- Ba4Lu6O13 (Iba2): r²SCAN bulk elastic modulus 107 GPa